{"formula": "Al2Co", "sg": "Fm-3m", "xc": "PBEsol", "energy of formation [eV per atom]": -0.28}
{"formula": "AlGaIn2O6", "sg": "P-6m2", "case": "at 2 gigapascals", "xc": "HSE06@PBE", "computed smallest direct gap [eV]": 4.144}
{"formula": "Pb2S4ScTl", "sg": "R-3m", "xc": "r²SCAN+rVV10", "net moment [μB per atom]": 0.00}
{"formula": "LuMn5Bi6", "sg": "P-31m", "xc": "r²SCAN", "volume [Å³ per atom]": 25.7}
{"formula": "BeLiSb", "sg": "F-43m", "xc": "r²SCAN", "energy of formation [eV per atom]": -0.34}
{"formula": "Ag3Cl4Na", "sg": "Pm-3m", "xc": "PBEsol", "transverse speed of sound in a polycrystal [km/s]": 1.485, "elastic Debye temperature [K]": 183.0}
{"formula": "PtS2", "sg": "P-3m1", "case": "free-standing 2D crystal, 5L", "xc": "PBE+D3(BJ)", "cleavage energy [J/m²]": 0.61}
{"formula": "rock-salt MgS", "xc": "vdW-DF-cx", "hole mass (harmonic mean over directions) [m_e]": 0.492}
{"formula": "MAB phase AlB2Mo2", "xc": "r²SCAN", "energy of formation [eV per atom]": -0.48}
{"formula": "AgCd", "sg": "Pm-3m", "xc": "MACE-MPA-0 (machine-learned potential)", "elastic constant C11 [GPa]": 63.72, "elastic constant C12 [GPa]": 67.85, "elastic constant C44 [GPa]": 39.02}
{"formula": "cubic InP", "sg": "F-43m", "expt.": "band gap 1.35 eV (300 K)", "xc": "WC", "computed band gap [eV]": 0.29}
{"formula": "H2Sr", "sg": "P6_3/mmc", "expt.": "H2Sr (Pnma): cohesive energy 2.69 eV per atom; H2Sr (orthorhombic, Pnma): density 3.26 g/cm³", "xc": "r²SCAN", "density [g/cm³]": 3.58, "energy above competing phases [meV/atom]": 45, "cohesive energy [eV/atom]": 2.77}
{"formula": "Pt", "sg": "Fm-3m", "case": "under +2.4% shear between [110] and [001]", "expt.": "unstrained Pt (Fm-3m): resistivity 10.7 μΩ cm (printed as conductivity)", "xc": "PBEsol", "resistivity at 300 K [μΩ cm]": 8.1}
{"formula": "LiNa2Sb", "sg": "P6_3/mmc", "case": "start: r²SCAN", "xc": "derived from G0W0@r²SCAN", "computed mismatch between the G0W0 gap and 2.3 eV [eV]": 0.47}
{"formula": "AsFeTi", "sg": "Pnma", "xc": "r²SCAN+rVV10", "computed band gap [eV]": 0.00}
{"formula": "Ba2LiMg2N3", "sg": "P6_3/mmc", "xc": "r²SCAN", "computed band gap [eV]": 1.25}
{"formula": "Br3Sc", "sg": "Pm-3m", "xc": "AM05", "remark": "doubtful", "mean electron mass [electron masses]": 0.66}
{"formula": "Ag2Sn", "sg": "Fm-3m", "xc": "MACE-MPA-0 (machine-learned potential)", "energy of formation [eV per atom]": 0.12}
{"formula": "K2Li2TeS", "sg": "Imma", "xc": "PET-OMAD-S (machine-learned potential)", "transverse speed of sound in a polycrystal [km/s]": 2.247, "elastic Debye temperature [K]": 252.2}
{"formula": "EuSe", "sg": "Pm-3m", "expt.": "EuSe (NaCl type, Fm-3m): ordered moment 6.96 μB (for Eu, extrapolated to 0 K); EuSe (phase not stated): saturation magnetisation 1.32 T (4.2 K)", "xc": "r²SCAN+rVV10", "largest atomic moment [μB]": 6.91, "magnetisation [T]": 1.60, "size of the spin polarisation at Fermi level [%]": 100, "lead of parallel spins over the best other order [meV per magnetic atom]": 22}
{"formula": "zinc-blende CoO", "case": "double counting: following, kelvin: 600", "xc": "PBEsol+DMFT at 600 K, paramagnetic", "gap of the paramagnet by DMFT [eV]": 2.7, "paramagnet's largest lasting local moment along one axis by DMFT [μB]": 2.8, "largest instantaneous local moment along one axis by DMFT [μB]": 2.87}
{"formula": "Sr2Ni3F12", "sg": "R-3", "xc": "r²SCAN+U", "computed band gap [eV]": 0.85}
{"formula": "HfSe4Ti", "sg": "P2_1/m", "xc": "PBE", "computed smallest direct gap [eV]": 0.334}
{"formula": "RuH", "sg": "Fm-3m", "xc": "anisotropic Eliashberg theory in PBEsol", "superconducting temperature by anisotropic Eliashberg theory [K]": 2.4}